Computed values

PtPdCo4 [F-43m] by HSE06 hybrid DFT (remark: doubtful: the run may have ended in a false, metastable or unconverged electronic or spin state) → density of electronic states g(E) within roughly 0.4 eV on either side of the Fermi level 0.325 states/eV per atom, DOS spin polarization near E$_{F}$ -27.63 %, highest Gamma-point phonon wavenumber of the calculated cell 431.1 cm^-1, highest spin moment of any atom 2.182 μ_B
orthorhombic Nb$_{2}$SeS [Pmm2], 1 + 1 superlattice by HSE06 hybrid DFT → density of electronic states g(E) within roughly 0.4 eV on either side of the Fermi level 0.458 states/eV per atom